DFT results

At the r2SCAN+U+rVV10 shifted to the HSE06 gap level, K3NaVCl6 (space group R-3c) shows a refractive index at 589 nm (across c) of 1.66 and a refractive index at 589 nm (along c) of 1.67. According to DFT (r2SCAN), ScZrTiAl (space group P4/nmm, #129) has a reflectance (450 nm) of 53 %, a reflectance (550 nm) of 62 %, a reflectance (633 nm) of 59 % and a reflectance (650 nm) of 58 %.